Compound, Symmetry, Theory, Remark, Result
tetragonal Pt₂RhAl, P4/mmm, MACE-MPA-0 (machine-learned potential), -, unit cell volume 58.99 Å³; number of formula units Z 1
tetragonal Mn₂Ni, I4/mmm, DFT-r2SCAN, -, volume of the conventional unit cell (Z = 2) 78.48 Å³
orthorhombic Np₂Au₃Al₄Si₂, Cmmm, DFT-r2SCAN, -, volume of the conventional unit cell 428.1 Å³; number of atoms in the cell 22; volume per atom 19.46 Å³
Ba2Sr2Se3Te, I4/mmm, PET-OMAD-S (machine-learned potential), -, volume of the conventional unit cell 552.3 Å³; number of atoms in the cell 16
cubic Cs₂Sn₂O₃, I2₁3, r²SCAN+rVV10, -, unit cell volume (28 atoms) 707.0 Å³; volume per atom 25.25 Å³
Rb2WHgF6, Fm-3m, DFT-PBEsol, -, unit cell volume (40 atoms) 894.7 Å³
NbRh, P4/mmm, DFT-r2SCAN, -, unit cell volume (Z = 1) 31.28 Å³
monoclinic HgSiSe, P2₁/m, DFT-PBEsol, -, unit cell volume (6 atoms) 131.9 Å³
hexagonal K₄PCl, P6̄m2, DFT-PBE, -, unit cell volume (6 atoms) 198.4 Å³
tetragonal Cs₂HgGeTe₄, I4̄2m, HSEsol, -, conventional cell volume 598.4 Å³; number of formula units Z 2; volume per atom 37.40 Å³
rhombohedral LaZnAsO, R3̄m, r²SCAN+rVV10, -, "unit cell volume (hexagonal axes, 24 atoms) 462.2 Å³"
monoclinic W₂MoTe₆, Cm, r²SCAN+rVV10, -, cell volume 465.8 Å³; number of atoms in the cell 18; volume per atom 25.88 Å³
Pb2Hg3SeTe4, Immm, SevenNet-0 (machine-learned potential), -, volume of the unit cell (20 atoms) 620.4 Å³; volume per atom 31.02 Å³
monoclinic Ti₃TaGe₂, P2/m, DFT-PBEsol, -, volume of the conventional unit cell 93.77 Å³; number of formula units Z 1; volume per atom 15.63 Å³
C36H30O6, P-1, HSE06+D3, -, cell volume V 683.6 Å³; number of atoms in the cell 72; volume per atom 9.494 Å³
tetragonal Mg₅Pd, P4/mmm, DFT-PBEsol, -, unit cell volume (Z = 1) 120.5 Å³
MoGe, P213, DFT-PBEsol, -, unit cell volume (8 atoms) 120.8 Å³
YScAuZn, F-43m, DFT-r2SCAN, -, unit cell volume (16 atoms) 335.5 Å³
In31RuO32, I4mm, DFT-r2SCAN, -, conventional cell volume (Z = 2) 2316 Å³; volume per atom 18.09 Å³
HfCuSiAs, P4/nmm, r²SCAN+rVV10, -, unit cell volume 125.7 Å³; number of atoms in the cell 8
LuSc3HfN4, Cm, DFT-r2SCAN, -, unit cell volume (18 atoms) 239.2 Å³
tetragonal Ga₂Te₅, P4/mcc, r²SCAN+rVV10, -, conventional cell volume 453.3 Å³; number of atoms in the cell 14; volume per atom 32.38 Å³
monoclinic C₈H₈I₄, P2₁/c, r²SCAN+D3(BJ), -, unit-cell volume 613.1 Å³; number of formula units Z 2; volume per atom 15.33 Å³
monoclinic ZnSeO₄, P2/c, CHGNet 0.3.0+D3(BJ) (machine-learned potential), -, unit-cell volume 123.9 Å³; number of formula units Z 2
Th3P4-type Nd₃S₄, -, DFT-r2SCAN, -, cell volume V (Z = 4) 633.4 Å³; volume per atom 22.62 Å³
tetragonal Hf₂PdNi₃Al₂, P4̄m2, PET-OMat-S (machine-learned potential), -, unit cell volume (Z = 1) 117.5 Å³; volume per atom 14.68 Å³
hexagonal FeRh₃, P6₃/mmc, DFT-PBEsol, not the ground state, unit cell volume 104.6 Å³; number of atoms in the cell 8
Ir2B, P63/mmc, DFT-r2SCAN, -, volume of the unit cell (Z = 2) 71.04 Å³
Zn2SnSb2Te, P3m1, r²SCAN+rVV10, -, volume of the conventional unit cell (6 atoms) 180.7 Å³
tetragonal Fe₄CoTl₅, P4/mmm, N12, -, unit-cell volume (10 atoms) 167.0 Å³; volume per atom 16.70 Å³
Na2GaAlO4, I-4, MACE-MPA-0 (machine-learned potential), -, conventional cell volume 210.9 Å³; number of atoms in the cell 16
hexagonal Zr₆CrTe₂, P6̄2m, DFT-r2SCAN, -, cell volume V (9 atoms) 196.3 Å³